Computed values

compound; symmetry; method; result
C54 TiSi2; Fddd; MACE-MPA-0 (machine-learned potential); "unit cell volume 335.9 Å³; number of atoms in the cell 24"
Mn3PbLi24Cl32; I4/mmm, #139; r2SCAN+U; "unit cell volume (120 atoms) 2230 Å³; volume per atom 18.58 Å³"
Ag2RbCsS6; C2, #5; HSE06 hybrid DFT; "volume of the conventional unit cell 608.6 Å³; number of formula units Z 2"
NiMn3P4; Pm, #6; r2SCAN meta-GGA; "volume of the unit cell 97.44 Å³; number of atoms in the cell 8"
Y5LaSb3As3; Cm, #8; r2SCAN meta-GGA; "cell volume V 675.8 Å³; number of formula units Z 2"
CrCaO3; Pnma, #62; r2SCAN+U; "volume of the conventional unit cell (Z = 4) 209.6 Å³; volume per atom 10.48 Å³"
GaAlBaO3Br2; P-62c, #190; GGA-PBEsol; unit cell volume (16 atoms) 297.8 Å³
Fe2USi2; I4/mmm, #139; r2SCAN meta-GGA; "cell volume V 156.2 Å³; number of formula units Z 2; volume per atom 15.62 Å³"
MgTeO4; I-4, #82; r2SCAN meta-GGA; "volume of the unit cell (Z = 2) 261.0 Å³; volume per atom 21.75 Å³"
AgScS2; C2, #5; PET-OMat-S+D3(BJ) (machine-learned potential); "volume of the conventional unit cell 152.7 Å³; number of atoms in the cell 8; volume per atom 19.09 Å³"
ZnCdSSe; P3m1, #156; GGA-PBEsol; cell volume V (8 atoms) 187.3 Å³
SnGa5Sr5; P-6m2, #187; GGA-PBEsol; "unit cell volume 293.9 Å³; number of atoms in the cell 11"
NiPS3; C2/m, #12; DFT-LDA; unit cell volume (20 atoms) 339.3 Å³
In4NSb3; P3m1; HSEsol; volume of the conventional unit cell (Z = 1) 230.8 Å³
Sn3Ca2GeP4; R-3m, #166; r2SCAN meta-GGA; "volume of the conventional unit cell (hexagonal axes) 1426 Å³; number of formula units Z 6; volume per atom 23.76 Å³"
SnY2Se; I4_1/amd, #141; r2SCAN+rVV10; "unit cell volume 431.8 Å³; number of formula units Z 4"
layered RhLiO2; R-3m, #166; GGA-PBEsol; "unit cell volume (hexagonal axes) 112.1 Å³; number of formula units Z 3"
alarsite (AlAsO4); -; r2SCAN+rVV10; "volume of the conventional unit cell 239.8 Å³; number of formula units Z 3"
RbCsS; P6_3/mmc, #194; r2SCAN meta-GGA; "unit-cell volume 213.2 Å³; number of formula units Z 2; volume per atom 35.54 Å³"
Zn3Cd2S3Se2; R3m, #160; Stillinger-Weber (force field); "unit cell volume (hexagonal axes, 30 atoms) 690.4 Å³; volume per atom 23.01 Å³"
TcRa3O6; C2/m, #12; r2SCAN meta-GGA; unit cell volume (20 atoms) 358.2 Å³
Al3NiY3Si2; P-62m, #189; GGA-PBE; "cell volume 170.5 Å³; number of atoms in the cell 9"
Hf4C3Cl2; P-3m1, #164; r2SCAN meta-GGA; "cell volume V 142.0 Å³; number of atoms in the cell 9"
rock salt ScN; Fm-3m, #225; DFT-LDA; conventional cell volume (Z = 4) 86.99 Å³
Ca2H3Br; P-3m1, #164; r2SCAN meta-GGA; "cell volume 89.99 Å³; number of formula units Z 1; volume per atom 15.00 Å³"
hexagonal GaP; -; r2SCAN meta-GGA; conventional cell volume (Z = 2) 81.01 Å³
wurtzite MgTe; P63mc; PET-MAD-S 1.6 (machine-learned potential); "cell volume V 135.3 Å³; number of atoms in the cell 4; volume per atom 33.82 Å³"
Zn3Ga2; P-3m1; MS-B86bl; unit-cell volume (5 atoms) 87.28 Å³
LuS; F-43m, #216; PET-OMAD-S (machine-learned potential); "volume of the conventional unit cell 202.4 Å³; number of formula units Z 4"
InAuO2; R-3m, #166; r2SCAN meta-GGA; unit cell volume (hexagonal axes, Z = 3) 177.0 Å³
BaZnIn4; Cmcm; GGA-PBEsol; "conventional cell volume 624.9 Å³; number of formula units Z 4"
La4N2O3; C2/m; PET-OMat-S+D3(BJ) (machine-learned potential); "unit cell volume (18 atoms) 341.7 Å³; volume per atom 18.98 Å³"